Task: estimate the PET-MAD-S 1.6 (machine-learned potential) result for Sr2HfZrF12 in C222.
Answer: unit cell volume 437.8 Å³ and number of formula units Z 2

Q: What does r2SCAN meta-GGA give for CaGe2Bi2 in P-1?
A: The unit-cell volume is 2250 Å³, the number of formula units Z is 16 and the volume per atom is 28.13 Å³.

Q: What does r2SCAN meta-GGA give for Cu₃Pt₄Ge in I4/mmm?
A: The cell volume (16 atoms) is 219.7 Å³.

Task: estimate the r2SCAN+rVV10 result for In₂TeSe₄ in C2/m.
Answer: volume of the conventional unit cell 402.8 Å³, number of formula units Z 2 and volume per atom 28.77 Å³

Q: What does r2SCAN meta-GGA give for L12 Fe₃Ge?
A: The cell volume V is 49.27 Å³ and the number of atoms in the cell is 4.

Task: estimate the rev-vdW-DF2 result for rock-salt indium monoselenide in Fm3̄m.
Answer: volume of the conventional unit cell (Z = 4) 203.9 Å³

Task: estimate the LAK result for B2 RhAl in Pm-3m.
Answer: volume of the unit cell (Z = 1) 27.10 Å³

Task: estimate the DFT (PBEsol) result for InGaNAs in Pmc21.
Answer: volume of the unit cell (Z = 2) 148.4 Å³

Task: estimate the r2SCAN meta-GGA result for Ir₂Mg₉Sr in I4₁/amd.
Answer: unit cell volume (48 atoms) 1031 Å³

Q: What does HSE06 hybrid DFT give for Zn₃Cd₂S₃Te₂ in R3m?
A: The volume of the unit cell (hexagonal axes) is 772.0 Å³, the number of formula units Z is 3 and the volume per atom is 25.73 Å³.

Task: estimate the DFT (PBEsol) result for SnIn₃Ni₂ in Pn3̄m.
Answer: volume of the conventional unit cell 230.8 Å³ and number of atoms in the cell 12

Task: estimate the r2SCAN meta-GGA result for InAg₂Pr in Fm3̄m.
Answer: conventional cell volume (16 atoms) 361.6 Å³

Q: What does DFT (PBEsol) give for Co₄CuV₅ in P4/mmm?
A: The conventional cell volume is 114.5 Å³ and the number of formula units Z is 1.

Task: estimate the r2SCAN meta-GGA result for TiZrAs₂TeSe in Imm2.
Answer: cell volume V 247.6 Å³, number of atoms in the cell 12 and volume per atom 20.63 Å³

Q: What does WC give for ZnHF in Pmn2₁?
A: The unit cell volume is 59.33 Å³ and the number of atoms in the cell is 6.

Task: estimate the HSE06 hybrid DFT result for Ca4Ti3O10 in I4/mmm.
Answer: volume of the conventional unit cell 400.6 Å³, number of atoms in the cell 34 and volume per atom 11.78 Å³

Task: estimate the r2SCANh result for BeCuLiS₂ in P3m1.
Answer: cell volume (5 atoms) 72.95 Å³

Task: estimate the DFT (PBEsol) result for AcLa₂S₄ in Cmcm.
Answer: volume of the conventional unit cell (Z = 4) 753.5 Å³ and volume per atom 26.91 Å³

Q: What does SOGGA11 give for Zn₂RhBa in R3m?
A: The unit cell volume (hexagonal axes) is 308.9 Å³ and the number of formula units Z is 3.

Task: estimate the r2SCAN meta-GGA result for CeSiO4 in I41/amd.
Answer: conventional cell volume 305.0 Å³ and number of atoms in the cell 24

Q: What does MACE-MPA-0 (machine-learned potential) give for Co₈MoNb₃ in P4̄m2?
A: The volume of the conventional unit cell (12 atoms) is 151.2 Å³.

Task: estimate the PBE+D3(BJ) result for GaIn₃Te₂Se₂ in Cm.
Answer: volume of the unit cell (16 atoms) 501.0 Å³

Task: estimate the PBE+U result for V₃SnO₇ in P2₁/m.
Answer: unit cell volume (Z = 2) 269.3 Å³ and volume per atom 12.24 Å³

Q: What does r2SCAN meta-GGA give for Nb₂Li₇O₈ in P1̄?
A: The unit-cell volume (17 atoms) is 165.9 Å³.

Q: What does r2SCAN meta-GGA give for Ga₃Al₂Sb₃Se₃ in Pmm2?
A: The conventional cell volume is 311.4 Å³, the number of formula units Z is 1 and the volume per atom is 28.31 Å³.

Task: estimate the r2SCAN meta-GGA result for Zn₂NaCsP₂ in P3̄m1.
Answer: unit cell volume 143.5 Å³, number of formula units Z 1 and volume per atom 23.92 Å³

Task: estimate the r2SCAN+rVV10 result for MoSnTe₄ in Cm.
Answer: volume of the unit cell 341.9 Å³, number of formula units Z 2 and volume per atom 28.50 Å³

Task: estimate the r2SCAN meta-GGA result for FeSc in P6/mmm.
Answer: unit cell volume 110.1 Å³ and number of formula units Z 3

Task: estimate the r2SCAN meta-GGA result for BeCd₃Te₄ in I4̄2m.
Answer: volume of the conventional unit cell (Z = 2) 505.1 Å³

Task: estimate the r2SCAN meta-GGA result for Mg₂SeS in R3̄m.
Answer: unit cell volume (hexagonal axes, 12 atoms) 228.4 Å³

Q: What does SevenNet-l3i5+D3(BJ) (machine-learned potential) give for C₂H₈MgN₂O₄S₂ in P2₁/c?
A: The unit-cell volume (Z = 2) is 456.0 Å³ and the volume per atom is 12.00 Å³.

Q: What does DFT-LDA give for Ta₈SeS₃ in I4mm?
A: The volume of the conventional unit cell (24 atoms) is 396.8 Å³ and the volume per atom is 16.53 Å³.